DFT results

## rhombohedral Ag$_{4}$GeP$_{10}$ (space group R3m)
DFT (r2SCAN) results
CIE 1976 lightness: 68
redness (a*): -1
b* value: 0.00
CIE 1976 a,b chroma: 1

## rock-salt GaTe (space group Fm-3m), (110) surface, ending in GaTe over GaTe
DFT (r2SCAN) results
surface energy: 0.28 J/m^2

## BeZn3S4 (space group P-43m), +0.8% uniaxial strain along [001]
DFT-PBEsol results
ε(0): 8.7

## orthorhombic Pd$_{5}$Ga$_{2}$Ge (space group Pbam)
r²SCAN, for the best-conducting or the mean polarisation results
remark: above a zero of ε1 at 3.44 eV that is too damped to count
lowest plasmon energy for the electric field along the most conductive direction or averaged over directions: 17.52 eV

## orthorhombic LaI$_{3}$ (space group Cmcm), evaluated at temperature T = 600 K
r²SCAN+rVV10 results
cubic-to-harmonic force ratio in percent at classical thermal displacements: 26
percent 4-phonon contribution to τ⁻¹ of heat-carrying phonons: 13
percentage contribution of tunneling to thermal conductivity: 15

## tetragonal Ti$_{2}$Pt$_{2}$NiCuAl$_{2}$ (space group P$\bar{4}$m2), -3% uniaxial deformation along [001]
DFT-PBEsol results
lattice parameter a: 4.353 angstrom
unit-cell edge length c: 5.873 angstrom
calculated density: 9.881 g/cc
mean NN distance: 2.616 angstrom
minimum first-shell coordination distance d$_{min}$ of Ni: 2.607 angstrom
first-shell Ni bond distance (max.): 2.626 angstrom

## (001) monoclinic Sr$_{2}$Cu$_{2}$S$_{3}$ surface (space group C2/m), top layer S, then Cu, from the bulk band edges
hybrid DFT (HSE06) results
surface electron affinity χ: 2.83 eV

## cubic Na$_{6}$VF$_{8}$ (space group Fm$\bar{3}$m)
hybrid DFT (HSE06) results
calculated smallest direct gap: 3.17 eV

## tetragonal Y$_{2}$MgAu$_{2}$ (space group P4/mbm)
DFT (r2SCAN) results
ε$_{1}$ at 633 nm: -5.9
absorptive part ε$_{2}$ of the complex permittivity for 633 nm light: 9.1

## cubic Sr$_{2}$Au (space group Fm$\bar{3}$m)
MS-B86bl results
calculated band gap E$_{g}$: 0.00 eV

## rhombohedral Zr$_{2}$AgAl$_{3}$ (space group R$\bar{3}$m)
hybrid DFT (HSE06) results
lowest zone-center optical phonon frequency (negative if imaginary): 114.7 cm-1

## RbGaO2 (space group I-42d)
DFT (r2SCAN) results
energy above hull (E$_{hull}$): 0.0 meV/atom
atomisation energy per atom: 4.33 eV/atom
calculated density: 4.79 g/cc

## monoclinic MgGeO$_{3}$ (space group P2$_{1}$/m)
r²SCAN+rVV10 results
phonon cutoff frequency: 931 cm-1
highest longitudinal-optic mode frequency at the Brillouin zone centre: 931 cm-1
⟨ω$_{ph}$⟩: 421 cm-1
equivalent Debye temperature for the first phonon frequency moment: 808 K
max. phononic bandgap width: 57 cm-1
ZPE: 78.3 meV/atom

## triclinic LiCa$_{2}$HgF$_{8}$ (space group P$\bar{1}$)
hybrid DFT (HSE06) results
calculated band gap E$_{g}$: 1.83 eV

## Ag2SiTe3 (space group Cc), electrons
r²SCAN + SOC results
remark: The undoped crystal's own electrons and holes change the coefficient by 10 μV/K or more up to 10¹⁹ per cm³ at 900 K, and the second set's often at heavier doping and lower temperature too. Those values hang on the gap, and on giving electrons and holes the same relaxation time. r2SCAN usually makes a gap too narrow. HSE06 gives these bands a gap of 0.94 eV
Seebeck coefficient at 600 K and a carrier concentration of 1e+18 cm⁻³: -373 μV K⁻¹
Seebeck coefficient at 600 K and a carrier concentration of 1e+19 cm⁻³: -214 μV K⁻¹
Seebeck coefficient at 600 K and a carrier concentration of 1e+20 cm⁻³: -152 μV K⁻¹
Seebeck coefficient at 600 K and a carrier concentration of 1e+21 cm⁻³: -69 μV K⁻¹

## rhombohedral Rb$_{4}$CdAs$_{2}$ (space group R$\bar{3}$m)
PET-OMAD-S+D3(BJ) (machine-learned potential) results
lowest zone-center optical phonon frequency (negative if imaginary): 34.70 cm-1

## trigonal ordered Mg$_{0.5}$Zn$_{0.5}$O (space group P3m1), Tm-on-Zn substitution (Tm$_{\mathrm{Zn}}$)
r²SCAN with HSE06 band edges results
remark: 4f levels left out
(0/+) charge transition level above the VBM: 3.46 eV
(0/+) charge transition level below the CBM: 0.08 eV

## hexagonal U$_{5}$Ge$_{4}$ (space group P6$_{3}$/mcm)
DFT (r2SCAN) results
average volume per atom: 23.1 Å3/atom

## (0001) hexagonal-diamond Ge surface (space group P6$_{3}$/mmc), top layer Ge, then Ge
DFT (r2SCAN) results
surface energy: 1.35 J/m^2
expt.: Ge (Fd-3m): surface energy 1.06 J/m² ({111} implied)

## triclinic Y$_{12}$SnSi$_{4}$S$_{28}$ (space group P1)
DFT (r2SCAN) results
EFG V$_{zz}$ (Sn): 1.76 ×10²¹ V/m²
(V$_{xx}$ − V$_{yy}$)/V$_{zz}$ at the Sn site: 0.39

## orthorhombic YGaS$_{3}$ (space group Ama2)
DFT (r2SCAN) results
NLO coefficient d$_{powder}$: 7.67 pm/V
maximum SHG coefficient d for parallel pump and harmonic polarizations: 11.3 pm/V
Miller's delta: 0.118 pm/V

## rhombohedral LaRu$_{2}$RhGa$_{4}$ (space group R$\bar{3}$m)
DFT (r2SCAN) results
interband ε$_{2}$ averaged over 800–2500 nm: 30

## tetragonal CdZnSi$_{2}$P$_{4}$ (space group I$\bar{4}$)
r²SCAN + SOC results
undoped Seebeck coefficient at 900 K in the density-of-states scattering model: -727 μV K⁻¹

## rhombohedral KNa$_{2}$LaI$_{6}$ (space group R3)
SevenNet-l3i5+D3(BJ) (machine-learned potential) results
formation energy per atom: -1.67 eV/atom

## Rb2Si2O5 (space group C2/c)
DFT (r2SCAN) results
energy above hull (E$_{hull}$): 10 meV/atom
atomisation energy per atom: 5.50 eV/atom
calculated density: 3.24 g/cc
expt.: Rb2Si2O5 (amorphous): density 3.275 g/cm³

## orthorhombic Ti$_{2}$Rh$_{5}$Al (space group Pbam)
DFT (r2SCAN) results
CIE 1976 lightness: 81
redness (a*): 1
b* value: -3
CIE 1976 a,b chroma: 3

## rhombohedral Tl$_{3}$Pr$_{3}$HfS$_{8}$ (space group R$\bar{3}$m)
r²SCAN+rVV10 results
EFG V$_{zz}$ (Tl): -7.87 ×10²¹ V/m²
(V$_{xx}$ − V$_{yy}$)/V$_{zz}$ at the Tl site: 0.29

## Sc2TeS (space group R3m)
DFT (r2SCAN) results
net magnetic moment μ: 0.00 Bohr magnetons per atom

## La2Ta3O8S2 (space group Pnnm)
DFT (r2SCAN) results
one-dimensional rms displacement of La atoms at 0 K: 0.033 angstrom
one-dimensional rms displacement of Ta atoms at 0 K: 0.028 angstrom
one-dimensional rms displacement of O atoms at 0 K: 0.056 angstrom
one-dimensional rms displacement of S atoms at 0 K: 0.049 angstrom

## orthorhombic LiGaSn (space group Fmmm)
PET-OMat-S (machine-learned potential) results
lowest zone-center optical phonon frequency (negative if imaginary): 58.05 cm-1

## orthorhombic BaPdP$_{2}$ (space group Amm2)
r²SCAN+rVV10 results
P–P nearest-neighbor distance: 2.13 angstrom
closest Pd–P contact distance: 2.34 angstrom
closest Ba–P contact distance: 3.32 angstrom

## hexagonal LuAu$_{2}$ (space group P6/mmm), +2.4% uniaxial deformation along [0001]
DFT-PBEsol results
lowest zone-center optical phonon frequency (negative if imaginary): 46.09 cm-1